First-principles data

Within GGA-PBE, Li2NbS6Ta (R3, no. 146) is found to have a volume of the conventional unit cell (hexagonal axes) of 584.9 Å³ and a number of atoms in the cell of 30.
Ge2HfS8Zr (P422, no. 89) was studied in PET-MAD-S 1.6 (machine-learned potential), where its conventional cell volume equals 231.3 Å³ and its number of atoms in the cell equals 12.
Within HSE, potassium disulfate (P1, no. 1) is found to have a unit cell volume of 188.9 Å³ and a number of formula units Z of 1.
Li2MgS3SeSi (Cm, no. 8) was studied in HSE, where its unit-cell volume equals 331.5 Å³ and its number of formula units Z equals 2.
Within r²SCAN, AlAs7Au3In3 (R3m, no. 160) is found to have a cell volume (hexagonal axes, 42 atoms) of 1079 Å³.
Within r²SCAN, AuIn3 (P6_3/mmc, no. 194) is found to have a cell volume (Z = 2) of 213.5 Å³.
Within MACE-MPA-0 (machine-learned potential), MgCdSn2O6 (R3) is found to have a unit cell volume (hexagonal axes, 30 atoms) of 375.3 Å³.
Within r²SCAN, Hf2Mo2N (Pmmm, no. 47) is found to have a volume of the unit cell of 912.6 Å³ and a number of formula units Z of 12.
NbNiRuW (P-1, no. 2) was studied in PET-OMat-S (machine-learned potential), where its unit cell volume equals 58.63 Å³, its number of atoms in the cell equals 4 and its volume per atom equals 14.66 Å³.
CoCu3Pt (Cm, no. 8) was studied in PET-OMat-S (machine-learned potential), where its unit cell volume equals 126.6 Å³ and its number of formula units Z equals 2.
Within r²SCAN, SrAg2GeF8 (P2/m) is found to have a unit cell volume of 175.6 Å³ and a number of atoms in the cell of 12.
CdCu4Zr (F-43m, no. 216) was studied in r²SCAN, where its unit cell volume equals 343.0 Å³ and its number of formula units Z equals 4.
Within PET-OMAD-S (machine-learned potential), BiPtTe (Pmn2_1, no. 31) is found to have a unit cell volume (6 atoms) of 155.3 Å³.
Within r²SCAN+rVV10, La4Te3Tl (I4/mmm, no. 139) is found to have a cell volume (16 atoms) of 545.6 Å³ and a volume per atom of 34.10 Å³.
Within GGA-PBEsol, MgSeO3·3H2O (P213) is found to have a cell volume (Z = 4) of 554.4 Å³ and a volume per atom of 9.900 Å³.
In2Pd (I4/mcm, no. 140) was studied in GGA-PBEsol, where its cell volume equals 240.2 Å³, its number of atoms in the cell equals 12 and its volume per atom equals 20.02 Å³.
Ag3As2Na3 (R-3m, no. 166) was studied in GGA-PBEsol, where its volume of the unit cell (hexagonal axes) equals 543.2 Å³ and its number of atoms in the cell equals 24.
palladium (Fm-3m, no. 225) was studied in LDA, where its unit cell volume equals 56.64 Å³ and its number of atoms in the cell equals 4.
Within r²SCAN+rVV10, Ga2AsSe4 (P4/nnc) is found to have a unit cell volume of 696.6 Å³ and a number of formula units Z of 4.
Within r²SCAN+U, LuO6V2 (P-1, no. 2) is found to have a cell volume V (Z = 2) of 210.4 Å³.
Within r²SCAN+rVV10, boron monoselenide (R-3m, no. 166) is found to have a volume of the conventional unit cell (hexagonal axes) of 195.1 Å³ and a number of atoms in the cell of 12.
IrLiSn4 (I4/mcm, no. 140) was studied in GGA-PBE, where its cell volume (24 atoms) equals 514.6 Å³.
barium orthothiophosphate (P-3m1, no. 164) was studied in HSE, where its volume of the unit cell equals 338.0 Å³, its number of atoms in the cell equals 13 and its volume per atom equals 26.00 Å³.
Nb4V2C3 (C2/m) was studied in PET-OMAD-S (machine-learned potential), where its cell volume V equals 230.5 Å³ and its number of atoms in the cell equals 18.